First-principles data

Calculations on sodium silver yttrium bromide (Na₂AgYBr₆) in R3 with r²SCAN+rVV10 yield an E_form of -1.64 eV atom⁻¹. With r2SCAN meta-GGA, we obtain for hafnium molybdenum oxide (HfMo₂O₆) in P4₂/mnm an E_form of -2.56 eV atom⁻¹. Calculations on intermetallic BaRhBi in C2/m with r2SCAN meta-GGA yield an E_form of -0.70 eV atom⁻¹. With r2SCAN meta-GGA, we obtain for intermetallic YNi₄Pt in F-43m an E_form of -0.37 eV atom⁻¹. Calculations on sodium cobalt rhodium boride (Na₂CoRh₄B₄) in Fmmm with r2SCAN meta-GGA yield an E_form of -0.25 eV atom⁻¹. With HSE06 hybrid DFT, we obtain for Li₃MoO₃Br₃ in R3 an E_form of -1.62 eV atom⁻¹. With r2SCAN meta-GGA, we obtain for brannerite-type ZnV₂O₆ an E_form of -2.33 eV atom⁻¹. Calculations on LaCuSe2 in P2/m with r²SCAN+rVV10 yield an E_form of -1.45 eV atom⁻¹.